| Crystal | Symmetry | System | Functional | Remark | Result |
|---|---|---|---|---|---|
| triclinic LaGd2Al3Te6 | P1, No. 1 | - | MACE-MPA-0 (machine-learned potential) | - | E_f -0.97 eV atom⁻¹ |
| trigonal Ta2Ti2Cu3 | P3m1, No. 156 | - | DFT (PBEsol) | - | calculated band gap 0.00 eV |
| hcp Co | - | - | r2SCAN meta-GGA | - | PDOS(E_F) of cobalt 3d orbitals per eV per atom of Co 0.69 |
| monoclinic Na3Ni2ScO6 | C2/m, No. 12 | - | HSE06 hybrid DFT | - | calculated band gap 2.28 eV |
| tetragonal CoPd9Pt2 | P4/mmm, No. 123 | - | r2SCAN meta-GGA | - | magnitude of the spin contribution to the cobalt magnetic moment in the presence of SOC 2.35 Bohr magnetons; magnitude of the spin contribution to the platinum magnetic moment in the presence of SOC 0.32 Bohr magnetons; total spin moment M_spin with spin–orbit coupling (SOC) 5.67 μB per formula unit |
| Sr2Cu4AuGe3 | P-4m2 | - | r2SCAN meta-GGA | - | imaginary dielectric function ε_2 (interband only) at 0.5 eV 72; imaginary dielectric function ε_2 (interband only) at 0.75 eV 39; imaginary dielectric function ε_2 (interband only) at 1 eV 31; imaginary dielectric function ε_2 (interband only) at 1.25 eV 24; imaginary dielectric function ε_2 (interband only) at 1.5 eV 20; imaginary dielectric function ε_2 (interband only) at 2 eV 11 |
| monoclinic AlCu(0 1 0) slab | P21/m, No. 11 | 10.0 Å slab | r2SCAN meta-GGA | - | γ_surf 1.48 J/m² |
| orthorhombic Ta3W3B4 | Amm2, No. 38 | - | r2SCAN meta-GGA | - | N(E_F) with SOC 0.32 per eV per atom; spin-orbit-corrected cohesive energy E_coh 7.63 eV atom⁻¹ |
| tetragonal Ca2CuFeO3Se(0 0 1) slab | P4/nmm, No. 129 | terminated by half a layer of Cu, with Se beneath | r2SCAN meta-GGA | - | γ_surf 0.91 J/m² |
| HfNi4Pd | F-43m | - | r2SCAN meta-GGA | - | volume dependence of the magnetic moment, ∂ln m/∂ln V 2.50; bulk modulus B 208 GPa |
| orthorhombic TlMnHfS3 | Cmcm, No. 63 | - | r2SCAN meta-GGA | - | PDOS(E_F) of thallium 6s orbitals per eV per atom of Tl 0.008; PDOS(E_F) of thallium 6p orbitals per eV per atom of Tl 0.16; PDOS(E_F) of manganese 3d orbitals per eV per atom of Mn 0.42; PDOS(E_F) of hafnium 5d orbitals per eV per atom of Hf 0.72; PDOS(E_F) of sulfur 3p orbitals per eV per atom of S 0.050 |
| monoclinic C20H12Br2N4O4 | Cc, No. 9 | - | rVV10 | - | hole effective mass (harmonic mean over directions) 2.967 m₀ |
| tetragonal MgRh2NiC | P4/mmm, No. 123 | under biaxial strain of -0.8% in the (110) plane | MACE-MPA-0 (machine-learned potential) | - | lowest zone-center optical phonon frequency (negative if imaginary) 74.66 cm⁻¹ |
| CsRu(CN)3 | Fm-3m | - | r2SCAN+rVV10 | - | Raman scattering efficiency of the strongest peak in the 1800–2800 cm⁻¹ range 4421.4 10⁻⁹ per cm and steradian |
| monoclinic Na2Li2IrO4 | C2/m, No. 12 | - | r2SCAN meta-GGA | - | m(Ir) 0.48 Bohr magnetons |
| hexagonal Ca3IrIn3Ge2 | P-62m, No. 189 | - | r2SCAN meta-GGA | - | λ_dip (reflectance) 420 nm; reflectance at the dip 43 % |
| tetragonal Y2NiCu3Al4 | P-4m2, No. 115 | - | r2SCAN meta-GGA | - | CIELAB lightness L* 76; CIE a* 10; color parameter b* 10; colour coordinate C* (CIELAB) 14 |
| triclinic Zn16OsSi15N32 | P1, No. 1 | - | r2SCANh | - | net spin moment 0.00 μ_B/atom |
| Hf2TaSe6 | R-3 | -1.6% biaxial strain in the (0001) plane | rev-vdW-DF2 | - | V/N 23.0 Å3/atom |
| triclinic K2AgNp2Se6 | P-1, No. 2 | - | r2SCAN+rVV10 | - | net spin moment 0.00 μ_B/atom |
| Pd(111)/MnP-structured NiSi(111) | - | - | r2SCAN+rVV10 | this method failed its lab check | work of separation W_sep 4.04 J/m²; work of adhesion (capped at twice the metal surface energy) 3.78 J/m²; equilibrium contact angle 0 degrees |
| monoclinic MnIBr2 | Cm, No. 8 | - | r2SCAN+U+rVV10 | - | calculated band gap including spin-orbit coupling 0.00 eV |
| monoclinic Tl6HgTcP8O16F16 | C2/m, No. 12 | - | r2SCAN+rVV10 | the magnetic order is undecided | largest atomic magnetic moment 3.43 Bohr magnetons; net magnetization 0.08 T; min(E_non-FM) − E_FM 0.0 meV per magnetic atom |
| trirutile-type Bi2MgO6 | - | - | r2SCAN meta-GGA | - | Pugh's ratio B/G 2.02; longitudinal sound velocity v_L 5.49 km s⁻¹; S-wave velocity V_S 3.00 km s⁻¹; average elastic wave velocity v_m 3.34 km s⁻¹; Debye temperature (Θ_D) 427 K; minimum lattice thermal conductivity κ_min 1.2 W/m-K |
| hexagonal Y3AlTiS7 | P63, No. 173 | - | r2SCAN meta-GGA | without LO-TO splitting | highest phonon wavenumber at q = 0 (without LO–TO splitting) 476 cm⁻¹ |
| tetragonal NiRh8 | I4/mmm, No. 139 | - | r2SCAN meta-GGA | - | volume dependence of the magnetic moment, ∂ln m/∂ln V 5.45; bulk modulus B 271 GPa |
| hexagonal Li2MgGa4 | P63/mmc, No. 194 | - | r2SCAN meta-GGA | - | calculated density 4.61 g cm⁻³; formation energy ΔE_cp relative to the most competing phases 10 meV/atom; cohesive energy (E_coh) 2.60 eV atom⁻¹; density of states at the Fermi energy 0.16 per eV per atom |
| tetragonal GaOF | P41212, No. 92 | - | r2SCAN meta-GGA | - | elastic constant C11 82.8 GPa; elastic constant C12 65.7 GPa; elastic constant C13 124 GPa; elastic constant C33 349 GPa; elastic constant C44 57.5 GPa; elastic constant C66 23.5 GPa |
| hexagonal YScPt | P-62m, No. 189 | - | r2SCAN meta-GGA | - | E_f -1.03 eV atom⁻¹ |
| tetragonal Rh2CuAl | P4mm, No. 99 | - | MS-B86bl | - | density of states N(E) averaged over approximately E_F ± 0.2 eV 0.816 states/eV per atom; avg. Fermi velocity v_F 3.099 10⁵ m/s |
| TiIBr | Pmn21 | - | HSE06 hybrid DFT | - | calculated band gap 2.55 eV |
| rhombohedral CsSn2(AsO4)3 | R-3c, No. 167 | - | r2SCAN meta-GGA | - | electric field gradient (EFG) V_zz at cesium nuclei -14.3 ×10²¹ V/m²; EFG asymmetry parameter η at the Cs site 0.00; abs(C_Q) for Cs 1.18 MHz; Cs NQR frequency ν_NQR (highest line) 0.254 MHz; electric field gradient (EFG) V_zz at tin nuclei -2.02 ×10²¹ V/m²; EFG asymmetry parameter η at the Sn site 0.00 |